Calculated properties

With r2SCAN, we obtain for orthorhombic W3CrB4 in Imm2 (+1.5% uniaxial strain along [100], other dimensions held) an average distance from each atom to its closest neighbor of 2.078 Å, a distance from tungsten to the closest atom in its first coordination shell of 2.296 Å and a largest W–ligand distance in the first coordination shell of 2.522 Å.
Calculations on triclinic Sr2Te3 in P-1 (on the lattice of Sr2Se3) with HSE06 yield an average distance from each atom to its closest neighbor of 2.948 Å and a mean radius of the first coordination shell around the tellurium site of 2.890 Å.
With r2SCAN, we obtain for monoclinic Mg2CoZn2Hg in C2/m (on the lattice of Mg2CoZn2Cu) an average distance from each atom to its closest neighbor of 2.584 Å and an average distance from the Hg site to its 12 nearest neighbors of 2.699 Å.
Calculations on monoclinic tantalum(V) oxide in C2/m (-2.25% biaxial strain in the (010) plane, other dimensions held) with HSE06 yield an average distance from each atom to its closest neighbor of 1.862 Å, a distance from tantalum to the closest atom in its first coordination shell of 1.848 Å and a largest Ta–ligand distance in the first coordination shell of 2.038 Å.
Calculations on Pt3Ag7 in C2/m (+1.5% biaxial strain in the (001) plane, other dimensions held) with r2SCAN yield an average distance from each atom to its closest neighbor of 2.847 Å, a distance from platinum to the closest atom in its first coordination shell of 2.832 Å and a largest Pt–ligand distance in the first coordination shell of 2.929 Å.
Calculations on the (110) face of cubic MgYPt2 in Fm-3m (4.7 Å film) with r2SCAN yield an average distance from each atom to its closest neighbor of 2.740 Å, a separation of the film's two opposite outermost atomic planes of 2.721 Å and a shortest interatomic distance d_min of 2.739 Å.
Calculations on the (10-10) face of trigonal Fe2Co3Ge in P-3m1 (10.3 Å film) with PBEsol yield an average distance from each atom to its closest neighbor of 2.340 Å, a separation of the film's two opposite outermost atomic planes of 8.946 Å and a shortest interatomic distance d_min of 2.217 Å.
Calculations on trigonal SrCa2S3 in P-3m1 (on the lattice of SrCa2Se3) with r2SCAN yield an average distance from each atom to its closest neighbor of 3.011 Å and an average distance from the S site to its 6 nearest neighbors of 3.029 Å.
Calculations on the (11-20) face of rhombohedral SrIr2CuGa4 in R-3m (4.2 Å film) with r2SCAN yield an average distance from each atom to its closest neighbor of 2.544 Å, a separation of the film's two opposite outermost atomic planes of 2.687 Å and a shortest interatomic distance d_min of 2.411 Å.
With r2SCAN, we obtain for NiAs-type nickel sulphide (-2.25% biaxial strain in the (0001) plane, other dimensions held) an average distance from each atom to its closest neighbor of 2.325 Å, a distance from nickel to the closest atom in its first coordination shell of 2.325 Å and a largest Ni–ligand distance in the first coordination shell of 2.606 Å.
With HSE06, we obtain for LaSeBr in Pnma (on the lattice of LaSeCl) an average distance from each atom to its closest neighbor of 2.945 Å and an average distance from the Br site to its 12 nearest neighbors of 3.305 Å.
Calculations on the (100) face of monoclinic Au4Ag3In2 in C2/m (8.8 Å film) with r2SCAN yield an average distance from each atom to its closest neighbor of 2.816 Å, a separation of the film's two opposite outermost atomic planes of 7.504 Å and a shortest interatomic distance d_min of 2.760 Å.
Calculations on orthorhombic CdPb4S5 in Immm (on the lattice of MgPb4S5) with r2SCAN yield an average distance from each atom to its closest neighbor of 2.838 Å and an average distance from the Cd site to its 6 nearest neighbors of 2.801 Å.
Calculations on the (101) face of tetragonal Ga2Sn2Bi in I4/mmm (7.5 Å film) with r2SCAN yield an average distance from each atom to its closest neighbor of 2.782 Å, a separation of the film's two opposite outermost atomic planes of 6.764 Å and a shortest interatomic distance d_min of 2.633 Å.
With r2SCAN, we obtain for rhombohedral common salt in R3m (+3% biaxial strain in the (11-20) plane, other dimensions held) an average distance from each atom to its closest neighbor of 2.714 Å, a distance from chlorine to the closest atom in its first coordination shell of 2.712 Å and a largest Cl–ligand distance in the first coordination shell of 2.726 Å.
Calculations on triclinic CoNiAl12 in P-1 (+2.4% uniaxial strain along [001], other dimensions held) with r2SCAN yield an average distance from each atom to its closest neighbor of 2.535 Å, a distance from aluminum to the closest atom in its first coordination shell of 2.460 Å and a largest Al–ligand distance in the first coordination shell of 3.046 Å.